DFT results

With AM05, we obtain for gillespite (BaFeSi₄O₁₀) (remark: in its own antiferromagnetic order) a magnetic moment of 0.00 μB per formula unit.